{"compound": "CaCoOsO6", "space_group": "P312", "method": "r2SCAN+U shifted to the HSE06 gap", "long-wavelength limit of the optical refractive index n_∞": 2.61, "high-frequency dielectric constant ε_∞": 6.82, "real refractive index (589 nm)": 3.18, "static electronic birefringence": 0.322, "birefringence (λ = 589 nm)": 0.610, "threshold energy for direct absorption of 1 per micrometer [eV]": 1.51}
{"compound": "Na3GaB4O9", "space_group": "P21/m", "method": "r2SCAN shifted to the HSE06 gap", "long-wavelength limit of the optical refractive index n_∞": 1.57, "high-frequency dielectric constant ε_∞": 2.45, "real refractive index (589 nm)": 1.58, "static electronic birefringence": 0.044, "birefringence (λ = 589 nm)": 0.046, "Abbe number (ν_d)": 73}
{"compound": "Ba3P2S8", "space_group": "P-3m1", "method": "r2SCAN+rVV10 shifted to the HSE06 gap", "long-wavelength limit of the optical refractive index n_∞": 2.23, "high-frequency dielectric constant ε_∞": 4.98, "real refractive index (589 nm)": 2.32, "static electronic birefringence": 0.041, "birefringence (λ = 589 nm)": 0.042, "Abbe number (ν_d)": 19}
{"compound": "YBiSe3", "space_group": "P21/m", "method": "r2SCAN+rVV10 shifted to the HSE06 gap", "long-wavelength limit of the optical refractive index n_∞": 3.03, "high-frequency dielectric constant ε_∞": 9.17, "real refractive index (589 nm)": 3.63, "static electronic birefringence": 0.231, "birefringence (λ = 589 nm)": 0.422, "threshold energy for direct absorption of 1 per micrometer [eV]": 2.02}
{"compound": "Cs2Cu(CO3)2", "space_group": "C2/m", "method": "r2SCAN shifted to the HSE06 gap", "long-wavelength limit of the optical refractive index n_∞": 1.65, "high-frequency dielectric constant ε_∞": 2.73, "real refractive index (589 nm)": 1.70, "static electronic birefringence": 0.266, "birefringence (λ = 589 nm)": 0.339, "Abbe number (ν_d)": 17}
{"compound": "Li(NH3)I", "space_group": "Cmc21", "method": "r2SCAN+rVV10 shifted to the HSE06 gap", "long-wavelength limit of the optical refractive index n_∞": 1.71, "high-frequency dielectric constant ε_∞": 2.92, "real refractive index (589 nm)": 1.74, "static electronic birefringence": 0.035, "birefringence (λ = 589 nm)": 0.038, "Abbe number (ν_d)": 31}